First-principles data

compound	space group	system	experiment	method	result
Ac1 Ag1 Te2	P-42<sub>1</sub>m, no. 113	-	-	r2SCAN+rVV10	density ρ 6.80 g/cm3; E<sub>compound</sub> − E<sub>competing</sub> phases 130 meV atom⁻¹; cohesive energy of the solid 4.14 eV per atom
TbAl<sub>3</sub> (terbium trialuminide)	R-3m, no. 166	-	TbAl3 (hexagonal): density = 5.124 g/cm³ (X-ray density)	r²SCAN	density ρ 5.14 g/cm3; E<sub>compound</sub> − E<sub>competing</sub> phases 10 meV atom⁻¹; electronic DOS g(E<sub>F</sub>) 0.32 per eV per atom
Br6 Mg2 Zr1	P-3m1, no. 164	-	-	r2SCAN+rVV10	density ρ 4.42 g/cm3; E<sub>compound</sub> − E<sub>competing</sub> phases 79 meV atom⁻¹; cohesive energy of the solid 3.61 eV per atom; electronic DOS g(E<sub>F</sub>) 0.14 per eV per atom
Sc2Ni2B2C3	I4/mmm	-	-	r²SCAN	density ρ 4.72 g/cm3; cohesive energy of the solid 6.26 eV per atom; electronic DOS g(E<sub>F</sub>) 0.45 per eV per atom
B1 Ga1 P2	P-4m2, no. 115	-	-	PBEsol	density ρ 3.824 g/cm3; mean nearest-neighbour (NN) spacing 2.103 Å; average bond length from B to its 4 closest atoms 2.041 Å; average bond length from Ga to its 4 closest atoms 2.290 Å
As1 Ni1 Ta1	Pnma, no. 62	-	-	r²SCAN	density ρ 12.41 g/cm3; cohesive energy of the solid 5.61 eV per atom; electronic DOS g(E<sub>F</sub>) 0.12 per eV per atom
Co8 H1	P-3m1, no. 164	-	-	r²SCAN	density ρ 9.00 g/cm3; cohesive energy of the solid 4.42 eV per atom; electronic DOS g(E<sub>F</sub>) 0.627 per eV per atom
AlC2O3	C2/m	-	-	r2SCAN+rVV10	density ρ 2.51 g/cm3; E<sub>compound</sub> − E<sub>competing</sub> phases 380 meV atom⁻¹; cohesive energy of the solid 6.16 eV per atom
Ba1 K1 Pt3 Sb3	P-6, no. 174	-	-	r2SCAN+rVV10	density ρ 7.36 g/cm3; cohesive energy of the solid 4.19 eV per atom; electronic DOS g(E<sub>F</sub>) 0.55 per eV per atom
Be1 Cs1 Cu1 S2	Cmme, no. 67	-	-	r²SCAN	density ρ 3.98 g/cm3; cohesive energy of the solid 3.87 eV per atom
Rh2IrSb3Te3	P21	-	-	r²SCAN	density ρ 9.34 g/cm3; E<sub>compound</sub> − E<sub>competing</sub> phases 21 meV atom⁻¹; cohesive energy of the solid 4.12 eV per atom
As1 Ga1 O8 P2	C2, no. 5	-	-	r²SCAN	density ρ 3.47 g/cm3; E<sub>compound</sub> − E<sub>competing</sub> phases 34 meV atom⁻¹; cohesive energy of the solid 4.99 eV per atom
Os1 Si1 V2	F-43m, no. 216	-	-	r²SCAN	density ρ 10.13 g/cm3; E<sub>compound</sub> − E<sub>competing</sub> phases 68 meV atom⁻¹; cohesive energy of the solid 6.03 eV per atom; electronic DOS g(E<sub>F</sub>) 0.62 per eV per atom
F3 Li3 Mn1 O1	P4/mmm, no. 123	-	-	r2SCAN+U	density ρ 3.38 g/cm3; E<sub>compound</sub> − E<sub>competing</sub> phases 39 meV atom⁻¹
Ag4 Cr3 K2 O12	P1, no. 1	spin-paired calculation	-	r2SCAN+U	density ρ 4.29 g/cm3
FePO4	P63	-	FePO4 (α, P3121): density = 3.05 g/cm³	r2SCAN+U	density ρ 2.37 g/cm3; E<sub>compound</sub> − E<sub>competing</sub> phases 37 meV atom⁻¹
Cl2 Ge1 Y2	Pmmn, no. 59	-	-	HSEsol	density ρ 4.03 g/cm3
Ga2 Mn2 S5	P-3m1, no. 164	-	density = 3.73 g/cm³ (trigonal)	PBE	density ρ 3.54 g/cm3; E<sub>compound</sub> − E<sub>competing</sub> phases 37 meV atom⁻¹; cohesive energy of the solid 3.77 eV per atom
F4 Mn1 O2 Ti1	P1, no. 1	-	-	r2SCAN+U	density ρ 3.74 g/cm3; E<sub>compound</sub> − E<sub>competing</sub> phases 88 meV atom⁻¹
Ta2RuPd2	Immm	-	-	PBE	density ρ 14.02 g/cm3; E<sub>compound</sub> − E<sub>competing</sub> phases 43 meV atom⁻¹; cohesive energy of the solid 6.45 eV per atom; electronic DOS g(E<sub>F</sub>) 0.78 per eV per atom
Ca1 Lu1 Mg2 Ni8	R3m, no. 160	-	-	r²SCAN	density ρ 7.38 g/cm3; E<sub>compound</sub> − E<sub>competing</sub> phases 5 meV atom⁻¹; cohesive energy of the solid 4.17 eV per atom; electronic DOS g(E<sub>F</sub>) 0.88 per eV per atom
Cd2 Cl7 Li3	P-1, no. 2	-	-	r2SCAN+rVV10	density ρ 3.24 g/cm3; cohesive energy of the solid 3.14 eV per atom
Nb4Ru3	R-3	-	-	PBE	density ρ 9.89 g/cm3; E<sub>compound</sub> − E<sub>competing</sub> phases 1 meV atom⁻¹; cohesive energy of the solid 7.10 eV per atom; electronic DOS g(E<sub>F</sub>) 1.18 per eV per atom
B4 Co1 Ni1 W4	Pmmm, no. 47	-	-	r²SCAN	density ρ 14.59 g/cm3; E<sub>compound</sub> − E<sub>competing</sub> phases 1 meV atom⁻¹; cohesive energy of the solid 7.04 eV per atom; electronic DOS g(E<sub>F</sub>) 0.39 per eV per atom